At the r2SCAN level, the magnesium zirconium nitride MgZr3N (C2/m) shows a V_zz at the Mg nucleus of 1.25 ×10²¹ V/m², a η_Q(Mg) of 0.68, an unsigned quadrupole coupling constant (QCC) of Mg of 6.01 MHz, a maximum magnesium nuclear quadrupole resonance (NQR) frequency of 1.68 MHz, a V_zz at the N nucleus of 1.59 ×10²¹ V/m² and a η_Q(N) of 0.96.
According to r2SCAN, the scandium molybdenum boride Sc3MoB7 (Cmcm) has a V_zz at the Mo nucleus of 12.9 ×10²¹ V/m², a η_Q(Mo) of 0.34, an unsigned quadrupole coupling constant (QCC) of Mo of 6.85 MHz and a maximum molybdenum nuclear quadrupole resonance (NQR) frequency of 2.01 MHz.
At the r2SCAN level, the lithium iron hydride Li4FeH6 (Im-3m) shows a V_zz at the Li nucleus of -0.37 ×10²¹ V/m², a η_Q(Li) of 0.00, an unsigned quadrupole coupling constant (QCC) of Li of 0.356 MHz, a maximum lithium nuclear quadrupole resonance (NQR) frequency of 0.178 MHz, a V_zz at the Fe nucleus of 0.00 ×10²¹ V/m² and a V_zz at the H nucleus of 0.78 ×10²¹ V/m².
According to r2SCAN+U, Fe6OF11 (Cm) has a V_zz at the O nucleus of -3.51 ×10²¹ V/m², a η_Q(O) of 0.59, an unsigned quadrupole coupling constant (QCC) of O of 2.17 MHz and a maximum oxygen nuclear quadrupole resonance (NQR) frequency of 0.616 MHz.
At the r2SCAN level, Ag3VO4 (Pmn21) shows a V_zz at the V nucleus of 0.80 ×10²¹ V/m², a η_Q(V) of 0.31, an unsigned quadrupole coupling constant (QCC) of V of 1.01 MHz and a maximum vanadium nuclear quadrupole resonance (NQR) frequency of 0.215 MHz.
According to r2SCAN, Cu3Ti4O12 (Im-3) has a V_zz at the Cu nucleus of -14.0 ×10²¹ V/m², a η_Q(Cu) of 0.01, an unsigned quadrupole coupling constant (QCC) of Cu of 74.4 MHz, a maximum copper nuclear quadrupole resonance (NQR) frequency of 37.2 MHz, a V_zz at the Ti nucleus of 0.90 ×10²¹ V/m² and a η_Q(Ti) of 0.00.
According to r2SCAN, Zr4Co3In16 intermetallic (P4/mmm) has a V_zz at the Zr nucleus of 2.29 ×10²¹ V/m², a η_Q(Zr) of 0.16, an unsigned quadrupole coupling constant (QCC) of Zr of 9.75 MHz and a maximum zirconium nuclear quadrupole resonance (NQR) frequency of 2.91 MHz.
According to r2SCAN+rVV10, NaCdAuTe2 (Pccm) has a V_zz at the Te nucleus of 19.2 ×10²¹ V/m² and a η_Q(Te) of 0.46.
At the r2SCAN+rVV10 level, the thallium cerium uranium sulfide Tl2CeU2S6 (C2/m) shows a V_zz at the Tl nucleus of -5.78 ×10²¹ V/m² and a η_Q(Tl) of 0.02.
At the r2SCAN level, Ca3NiCu3 intermetallic (C2/m) shows a V_zz at the Ni nucleus of 1.17 ×10²¹ V/m², a η_Q(Ni) of 0.16, an unsigned quadrupole coupling constant (QCC) of Ni of 4.57 MHz and a maximum nickel nuclear quadrupole resonance (NQR) frequency of 2.30 MHz.
At the r2SCAN level, ZrZn2Ga3 intermetallic (Cmmm) shows a V_zz at the Zr nucleus of 1.02 ×10²¹ V/m², a η_Q(Zr) of 0.21, an unsigned quadrupole coupling constant (QCC) of Zr of 4.34 MHz, a maximum zirconium nuclear quadrupole resonance (NQR) frequency of 1.29 MHz, a V_zz at the Zn nucleus of -1.32 ×10²¹ V/m² and a η_Q(Zn) of 0.82.
According to r2SCAN, YScInGa intermetallic (P4mm) has a V_zz at the In nucleus of -0.98 ×10²¹ V/m², a η_Q(In) of 0.00, an unsigned quadrupole coupling constant (QCC) of In of 18.2 MHz, a maximum indium nuclear quadrupole resonance (NQR) frequency of 3.04 MHz, a V_zz at the Ga nucleus of -0.07 ×10²¹ V/m² and a η_Q(Ga) of 0.00.
According to r2SCAN+rVV10, (NH4)4HgBr6 (P4/mnc) has a V_zz at the N nucleus of 0.28 ×10²¹ V/m², a η_Q(N) of 0.88, an unsigned quadrupole coupling constant (QCC) of N of 0.138 MHz and a maximum nitrogen nuclear quadrupole resonance (NQR) frequency of 0.134 MHz.
According to r2SCAN+rVV10, BaCd2SbAs (P3m1) has a V_zz at the Ba nucleus of -0.42 ×10²¹ V/m², a η_Q(Ba) of 0.00, an unsigned quadrupole coupling constant (QCC) of Ba of 2.41 MHz, a maximum barium nuclear quadrupole resonance (NQR) frequency of 1.20 MHz, a V_zz at the Sb nucleus of 0.14 ×10²¹ V/m² and a η_Q(Sb) of 0.00.
At the r2SCAN level, AgZn3 intermetallic (Pmmn) shows a V_zz at the Ag nucleus of -1.06 ×10²¹ V/m² and a η_Q(Ag) of 0.20.
According to r2SCAN, the calcium iridium indium boride Ca2Ir5InB2 (P4/mbm) has a V_zz at the Ca nucleus of 4.27 ×10²¹ V/m², a η_Q(Ca) of 0.26, an unsigned quadrupole coupling constant (QCC) of Ca of 4.21 MHz, a maximum calcium nuclear quadrupole resonance (NQR) frequency of 0.896 MHz, a V_zz at the In nucleus of 8.59 ×10²¹ V/m² and a η_Q(In) of 0.00.
According to r2SCAN, Hf2ZrAg intermetallic (P4/mmm) has a V_zz at the Hf nucleus of 6.28 ×10²¹ V/m², a η_Q(Hf) of 0.00, an unsigned quadrupole coupling constant (QCC) of Hf of 511 MHz, a maximum hafnium nuclear quadrupole resonance (NQR) frequency of 110 MHz, a V_zz at the Zr nucleus of -1.75 ×10²¹ V/m² and a η_Q(Zr) of 0.00.
According to r2SCAN, Na2MgRhO4 (P2/m) has a V_zz at the Mg nucleus of 0.89 ×10²¹ V/m², a η_Q(Mg) of 0.77, an unsigned quadrupole coupling constant (QCC) of Mg of 4.28 MHz, a maximum magnesium nuclear quadrupole resonance (NQR) frequency of 1.18 MHz, a V_zz at the Rh nucleus of -5.98 ×10²¹ V/m² and a η_Q(Rh) of 0.81.
According to r2SCAN+U+rVV10, the lithium thallium manganese chloride Li2TlMnCl6 (P-1) has a V_zz at the Mn nucleus of -4.03 ×10²¹ V/m², a η_Q(Mn) of 0.02, an unsigned quadrupole coupling constant (QCC) of Mn of 32.2 MHz and a maximum manganese nuclear quadrupole resonance (NQR) frequency of 9.65 MHz.
At the r2SCAN+rVV10 level, the potassium silver thorium sulfide K2Ag2ThS4 (C2/m) shows a V_zz at the Th nucleus of 18.1 ×10²¹ V/m², a η_Q(Th) of 0.11, an unsigned quadrupole coupling constant (QCC) of Th of 1359 MHz and a maximum thorium nuclear quadrupole resonance (NQR) frequency of 407 MHz.
At the r2SCAN+rVV10 level, Y7NBr12 (R-3) shows a V_zz at the N nucleus of -0.04 ×10²¹ V/m², a η_Q(N) of 0.00, an unsigned quadrupole coupling constant (QCC) of N of 0.021 MHz and a maximum nitrogen nuclear quadrupole resonance (NQR) frequency of 0.016 MHz.
According to r2SCAN, Na5Pr4Ge4O16F (I-4) has a V_zz at the Ge nucleus of 3.54 ×10²¹ V/m², a η_Q(Ge) of 0.26, an unsigned quadrupole coupling constant (QCC) of Ge of 16.8 MHz, a maximum germanium nuclear quadrupole resonance (NQR) frequency of 2.78 MHz, a V_zz at the F nucleus of -3.78 ×10²¹ V/m² and a η_Q(F) of 0.00.
At the r2SCAN level, Y2Au4CdIn intermetallic (P4/mmm) shows a V_zz at the Cd nucleus of -0.13 ×10²¹ V/m², a η_Q(Cd) of 0.00, a V_zz at the In nucleus of 0.55 ×10²¹ V/m², a η_Q(In) of 0.00, an unsigned quadrupole coupling constant (QCC) of In of 10.3 MHz and a maximum indium nuclear quadrupole resonance (NQR) frequency of 1.71 MHz.
According to r2SCAN, the titanium gallium antimonide Ti2GaSb3 (P-4m2) has a V_zz at the Ti nucleus of -1.35 ×10²¹ V/m², a η_Q(Ti) of 0.70, an unsigned quadrupole coupling constant (QCC) of Ti of 8.08 MHz, a maximum titanium nuclear quadrupole resonance (NQR) frequency of 1.64 MHz, a V_zz at the Ga nucleus of -7.86 ×10²¹ V/m² and a η_Q(Ga) of 0.00.